Mg3InGa4 (space group Pmma) by r²SCAN → hyperbolic window width 0.00 eV, average interband contribution to Im(ε) in the 800–2500 nm range 76
Fr2TcCl6 (space group Fm-3m) by r²SCAN+rVV10 → isochoric specific heat capacity (298 K) 0.280 kJ/(kg K)
monoclinic BeSiAsP (space group Cc, No. 9) by r²SCAN → largest component of the Pockels tensor 0.99 pm/V, (n³r)_max 28.1 pm/V, maximum n³r/ε with ε along the applied field 2.73 pm/V
orthorhombic InZnAg2Ba (space group Imm2, No. 44) by r²SCAN → formation enthalpy -0.28 eV atom⁻¹
Mg3Pt2Sn (space group Pmc21) by r²SCAN → calculated band gap 0.00 eV
orthorhombic Cr3Tl2O12 (space group Pbcn, No. 60) by r²SCAN shifted to the HSE06 gap → absorption threshold for vertical transitions at α = 1 μm⁻¹ 3.24 eV, calculated offset of the absorption onset above the band gap 0.11 eV, absorption threshold for vertical transitions at α = 10 μm⁻¹ 3.75 eV, direct absorption coefficient at 589 nm 0.00 per μm, ideal solar conversion efficiency of a 0.5 micron thick PV cell without phonon-assisted absorption 2.5 %
tetragonal Au2Rh2Ba4CN (space group I4/mmm, No. 139) by r²SCAN → elastic tensor component C33 232.9 GPa, elastic tensor component C44 13.79 GPa, VRH Poisson's ratio 0.310, longitudinal sound speed in the polycrystalline material 3.564 km s⁻¹, v_t (polycrystal) 1.871 km s⁻¹, Θ_D (elastic) 211.7 K
cubic Cr4GaCuSe8 (space group F-43m, No. 216), T = 600 K by r²SCAN → phonon frequency below which 50% of the heat is carried 48 cm^-1, phonon frequency below which 90% of the heat is carried 106 cm^-1